Computed values

compound; space group; system; functional; remark; result
GaSO4F; P-1; -; r²SCAN; -; "lattice vibrational entropy at 50 K 6.3 J/(mol K); lattice vibrational entropy at 100 K 26.6 J/(mol K); lattice vibrational entropy at 200 K 73.5 J/(mol K); lattice vibrational entropy at 298 K 114.1 J/(mol K); lattice vibrational entropy at 600 K 207.9 J/(mol K); lattice vibrational entropy at 1000 K 288.4 J/(mol K)"
VTe3; P2_1/m; -; r2SCAN+rVV10; -; "formation energy relative to the convex hull 119 meV atom⁻¹; cohesive energy per atom 3.40 eV per atom; density of states at the Fermi level 0.32 per eV per atom; Sommerfeld constant without mass enhancement 3.00 mJ/(mol K²); density 6.49 g/cm^3; heat of formation with spin-orbit effects included -0.288 eV per atom"
ScFe2MoN; P4/mmm; on the lattice of MoFe2GaN; PBEsol+DMFT; -; γel 33.255 mJ/(mol K²)
Au3Pt2Pd3; Immm; -; r²SCAN; -; "formation energy relative to the convex hull 45 meV atom⁻¹; cohesive energy per atom 4.28 eV per atom; density of states at the Fermi level 1.01 per eV per atom; Sommerfeld constant without mass enhancement 19.04 mJ/(mol K²); density 16.95 g/cm^3; heat of formation with spin-orbit effects included -0.051 eV per atom"
GaMnCrC; P6_3mc; -; r²SCAN; -; "formation energy relative to the convex hull 14 meV atom⁻¹; cohesive energy per atom 4.42 eV per atom; density of states at the Fermi level 0.26 per eV per atom; Sommerfeld constant without mass enhancement 2.44 mJ/(mol K²); density 6.78 g/cm^3"
IrCaGe; P4/nmm; -; r²SCAN; -; "formation energy relative to the convex hull 24 meV atom⁻¹; cohesive energy per atom 5.09 eV per atom; density of states at the Fermi level 0.51 per eV per atom; Sommerfeld constant without mass enhancement 3.60 mJ/(mol K²); density 8.34 g/cm^3; heat of formation with spin-orbit effects included -0.713 eV per atom"
InY3O; Pm-3m; -; r²SCAN; -; "formation energy relative to the convex hull 14 meV atom⁻¹; cohesive energy per atom 5.09 eV per atom; density of states at the Fermi level 0.58 per eV per atom; Sommerfeld constant without mass enhancement 6.80 mJ/(mol K²); density 6.08 g/cm^3"
IrBaB; P4/nmm; -; r2SCAN+rVV10; -; "formation energy relative to the convex hull 23 meV atom⁻¹; cohesive energy per atom 5.86 eV per atom; density of states at the Fermi level 0.24 per eV per atom; Sommerfeld constant without mass enhancement 1.71 mJ/(mol K²); density 7.60 g/cm^3; heat of formation with spin-orbit effects included -0.461 eV per atom"
Zr3Lu4O12; P-1; -; r²SCAN; -; "lattice vibrational entropy at 50 K 27 J/(mol K); lattice vibrational entropy at 100 K 99 J/(mol K); lattice vibrational entropy at 200 K 255 J/(mol K); lattice vibrational entropy at 298 K 390 J/(mol K); lattice vibrational entropy at 600 K 678 J/(mol K); lattice vibrational entropy at 1000 K 910 J/(mol K)"
SrZn2Al2; I4/mmm; -; r²SCAN; -; "formation energy relative to the convex hull 0.0 meV atom⁻¹; cohesive energy per atom 2.71 eV per atom; density of states at the Fermi level 0.34 per eV per atom; Sommerfeld constant without mass enhancement 4.05 mJ/(mol K²); density 4.45 g/cm^3"
Y5GaAl2; I4/mcm; -; r²SCAN; -; "formation energy relative to the convex hull 26 meV atom⁻¹; cohesive energy per atom 4.26 eV per atom; density of states at the Fermi level 0.68 per eV per atom; Sommerfeld constant without mass enhancement 12.80 mJ/(mol K²); density 4.41 g/cm^3"
ZnBeSe2; P3m1; -; r²SCAN; -; "molar heat capacity at constant volume at 50 K 23.6 J/(mol K); molar heat capacity at constant volume at 100 K 51.2 J/(mol K); molar heat capacity at constant volume at 200 K 78.0 J/(mol K); molar heat capacity at constant volume at 298 K 88.4 J/(mol K); molar heat capacity at constant volume at 600 K 96.4 J/(mol K); molar heat capacity at constant volume at 1000 K 98.4 J/(mol K)"
Zn3TiHf; Cmcm; -; r²SCAN; -; "formation energy relative to the convex hull 52 meV atom⁻¹; cohesive energy per atom 3.32 eV per atom; density of states at the Fermi level 0.63 per eV per atom; Sommerfeld constant without mass enhancement 7.45 mJ/(mol K²); density 8.65 g/cm^3; heat of formation with spin-orbit effects included -0.226 eV per atom"
Ga2Ru; I4/mmm; -; PET-OMAD-S (machine-learned potential); -; standard entropy at 298.15 K 95.19 J/(mol K)
ordered PdSn0.5Si0.5; Pmc2_1; -; r²SCAN; -; "formation energy relative to the convex hull 84 meV atom⁻¹; cohesive energy per atom 4.46 eV per atom; density of states at the Fermi level 0.26 per eV per atom; Sommerfeld constant without mass enhancement 1.24 mJ/(mol K²); density 8.62 g/cm^3; heat of formation with spin-orbit effects included -0.424 eV per atom"
AlFeSi; Fdd2; -; PBEsol+DMFT at 600 K with a fixed double counting; -; "smaller of the magnetic-ion shares of the valence and conduction band edge states in DMFT, taken as 0 when no gap exists or a wide band sets it 0.00 %; electronic heat capacity coefficient by DMFT 13.8 mJ/(mol K²)"
VBa2S3F2; Pnma; -; r²SCAN; -; "lattice vibrational entropy at 50 K 28.8 J/(mol K); lattice vibrational entropy at 100 K 88.0 J/(mol K); lattice vibrational entropy at 200 K 188.0 J/(mol K); lattice vibrational entropy at 298 K 257.6 J/(mol K); lattice vibrational entropy at 600 K 390.4 J/(mol K); lattice vibrational entropy at 1000 K 490.4 J/(mol K)"
Zn4Zr5Sc; P4/mmm; -; r²SCAN; -; "formation energy relative to the convex hull 47 meV atom⁻¹; cohesive energy per atom 4.06 eV per atom; density of states at the Fermi level 0.45 per eV per atom; Sommerfeld constant without mass enhancement 10.5 mJ/(mol K²); density 6.49 g/cm^3"
Al2BaS4; I422; -; PBEsol; -; "heat capacity Cp at room temperature 154.07 J/(mol K); standard entropy at 298.15 K 201.25 J/(mol K); static refractive index n(0) averaged over directions 2.158; birefringence (ne − no) 0.086"
Ag2Pd4Ba; I4/mmm; -; r²SCAN; -; "formation energy relative to the convex hull 89 meV atom⁻¹; cohesive energy per atom 3.70 eV per atom; density of states at the Fermi level 0.35 per eV per atom; Sommerfeld constant without mass enhancement 5.81 mJ/(mol K²); density 9.72 g/cm^3"
amorphous 50ZnO·30GeO2·20WO3; -; -; r2SCAN+rVV10; a learned potential made the glass; "vibrational entropy S_vib at room temperature 2.59 k_B per atom; E_ZPE 70.2 meV atom⁻¹"
Pd6NiMg5; Immm; -; r²SCAN; -; "formation energy relative to the convex hull 39 meV atom⁻¹; cohesive energy per atom 3.74 eV per atom; density of states at the Fermi level 0.41 per eV per atom; Sommerfeld constant without mass enhancement 11.6 mJ/(mol K²); density 7.51 g/cm^3"
ordered HfSi0.5Ge0.5O4; I-4m2; -; PET-OMAD-S (machine-learned potential); -; "average linear thermal expansion coefficient at room temperature 2.926 ppm/°C; overall Grueneisen parameter (T = 300 K) 0.721; heat capacity Cp at room temperature 106.14 J/(mol K); standard entropy at 298.15 K 101.82 J/(mol K)"
MnVTi4; C2/m; -; r²SCAN; -; "formation energy relative to the convex hull 89 meV atom⁻¹; cohesive energy per atom 4.42 eV per atom; density of states at the Fermi level 1.17 per eV per atom; Sommerfeld constant without mass enhancement 16.62 mJ/(mol K²); density 5.12 g/cm^3"